Q: What does r2SCAN+rVV10 with HSE06 band edges give for phosphorus substituting for silicon (PSi) in Ac3Si2S8I (No. 15) (remark: further charges may be stable)?
A: The transition level ε(+/-) measured from the VBM is 2.60 eV, the transition level ε(+/-) measured down from the CBM is 1.41 eV, the transition level ε(-/3-) measured from the VBM is 3.35 eV and the transition level ε(-/3-) measured down from the CBM is 0.66 eV.

Q: What does DFT (r2SCAN) give for HfMnRhPt intermetallic (No. 119) (remark: elastically unstable)?
A: The elastic stiffness constant C11 is 310 GPa, the elastic stiffness constant C12 is 120 GPa, the elastic stiffness constant C13 is 135 GPa, the elastic stiffness constant C33 is 279 GPa, the elastic stiffness constant C44 is 75.6 GPa and the elastic stiffness constant C66 is -9.3 GPa.